When LiSrYSe₃ (space group C2/m, monoclinic) is calculated with r2SCAN+rVV10, the E(VB) − E(VB−1) is 0.14 eV.